Simulation summary

According to r2SCAN+rVV10, HfTaMoSe<sub>6</sub> (space group C2, #5) has a magnetic moment of 0.00 μB/formula unit.
At the r2SCAN meta-GGA level, Sc2Be3Ga (space group R-3m) shows a magnetic moment of 0.56 μB/formula unit.
At the DFT (PBEsol) level, FePt<sub>8</sub> (space group I4/mmm, #139) shows a magnetic moment of 4.92 μB/formula unit.
At the DFT (PBEsol) level, CrNi<sub>6</sub>Si (space group P4/mmm, #123) (remark: other calculations of this phase find no net moment) shows a magnetic moment of 1.89 μB/formula unit.
At the r2SCAN+rVV10 level, CaRhBi (space group Pnma, #62) shows a magnetic moment of 0.00 μB/formula unit.
At the r2SCAN meta-GGA level, KCdAs (space group P-6m2, #187) shows a magnetic moment of 0.00 μB/formula unit.
At the r2SCAN+U+rVV10 level, RbVI<sub>3</sub> (space group P6<sub>3</sub>cm, #185) shows a magnetic moment of 0.00 μB/formula unit.
At the DFT (PBEsol) level, CuMnO<sub>2</sub> (space group R-3m, #166) (remark: another spin order may be lower) shows a magnetic moment of 4.00 μB/formula unit.
According to r2SCAN meta-GGA, vacancy-ordered double perovskite Rb<sub>2</sub>TeBr<sub>6</sub> (space group Fm-3m, #225) has a magnetic moment of 0.00 μB/formula unit.
According to r2SCAN meta-GGA, ScHf<sub>2</sub>N (space group C222<sub>1</sub>, #20) has a magnetic moment of 0.00 μB/formula unit.
According to r2SCAN meta-GGA, A15 Mo3Si (space group Pm-3n) has a magnetic moment of 0.00 μB/formula unit.
According to r2SCAN meta-GGA, Mg<sub>3</sub>TaIr<sub>4</sub> (space group P4/mmm, #123) has a magnetic moment of 0.00 μB/formula unit.
At the r2SCAN meta-GGA level, Zr<sub>6</sub>AgAu<sub>2</sub> (space group Fmmm, #69) shows a magnetic moment of 0.00 μB/formula unit.
According to r2SCAN meta-GGA, MgSc2S3 (space group C2/m) has a magnetic moment of 0.00 μB/formula unit.
According to DFT (PBEsol), HfAuCoZn (space group F-43m, #216) (remark: not the ground state) has a magnetic moment of 0.85 μB/formula unit.
According to r2SCAN+rVV10, K<sub>2</sub>AgFeCl<sub>6</sub> (space group P2<sub>1</sub>/c, #14) has a magnetic moment of 0.00 μB/formula unit.
According to DFT (PBEsol), TaReS<sub>2</sub>Se<sub>2</sub> (space group P3m1, #156) has a magnetic moment of 0.01 μB/formula unit.
According to DFT (PBEsol), Ba<sub>2</sub>Sc<sub>4</sub>Os<sub>2</sub>SnGe (space group P4/nmm, #129) has a magnetic moment of 0.00 μB/formula unit.
According to r2SCAN+rVV10, HoCCl<sub>6</sub> (space group P-31m, #162) (remark: 4f moments left out) has a magnetic moment of 0.00 μB/formula unit.
According to HSE06 hybrid DFT, Sc<sub>2</sub>HfO<sub>5</sub> (space group Pnma, #62) has a magnetic moment of 0.00 μB/formula unit.
According to DFT-LDA, Pa4S7O (space group P-43m) (remark: another spin order may be lower) has a magnetic moment of 2.96 μB/formula unit.
According to r2SCAN meta-GGA, EuMnSbF (space group P4/nmm, #129) (remark: the magnetic order is undecided) has a magnetic moment of 0.00 μB/formula unit.
According to r2SCAN meta-GGA, Y4ZrRu2N (space group C2/c) has a magnetic moment of 0.00 μB/formula unit.
At the r2SCAN meta-GGA level, Co<sub>3</sub>Ag<sub>2</sub>Ni (space group C2/m, #12) (remark: another spin order may be lower) shows a magnetic moment of 6.05 μB/formula unit.
At the r2SCAN meta-GGA level, CuAs<sub>2</sub>Cl (space group P2<sub>1</sub>/m, #11) shows a magnetic moment of 0.00 μB/formula unit.
According to r2SCAN meta-GGA, Sr4HfCr3O12 (space group Cmmm) (remark: another spin order may be lower) has a magnetic moment of 1.90 μB/formula unit.
According to r2SCAN meta-GGA, Ra<sub>4</sub>TiO<sub>6</sub> (space group Amm2, #38) has a magnetic moment of 0.00 μB/formula unit.
At the r2SCAN meta-GGA level, AlZrTaO<sub>6</sub> (space group P4<sub>2</sub>nm, #102) shows a magnetic moment of 0.00 μB/formula unit.
At the DFT (PBEsol) level, CuZn<sub>5</sub>O<sub>6</sub> (space group P-4m2, #115) (remark: another spin order may be lower) shows a magnetic moment of 0.93 μB/formula unit.
At the r2SCAN meta-GGA level, rock-salt InN shows a magnetic moment of 0.00 μB/formula unit.
According to r2SCAN meta-GGA, LiCuCl<sub>2</sub> (space group R-3m, #166) has a magnetic moment of 0.00 μB/formula unit.
According to r2SCAN+rVV10, NaGa<sub>4</sub> (space group I4/mmm, #139) has a magnetic moment of 0.00 μB/formula unit.